Calculated properties

We ran PBEsol on V2Ru3Zn [P4/mmm] (-2.4% uniaxial strain along [001]) and found that its lowest zone-centre optic mode frequency (negative when imaginary) is 120.8 cm^-1.
When AgCuPO4 [P21/c] is calculated with r2SCAN, the average Ag vibrational frequency ω_av is 83 cm^-1, the average Cu vibrational frequency ω_av is 191 cm^-1, the average P vibrational frequency ω_av is 617 cm^-1 and the average O vibrational frequency ω_av is 491 cm^-1.
When tetragonal AgZr2Y [P4mm, tetragonal] is calculated with r2SCAN, the μ_0M is 0.077 T and the spin polarisation at the Fermi level is 15 %.
We ran r2SCAN on Y2CoZnC [P4/mmm] and found that its worst-axis resistivity scaling figure of merit ρ_0 × λ is 20.2 ×10⁻¹⁶ Ω m².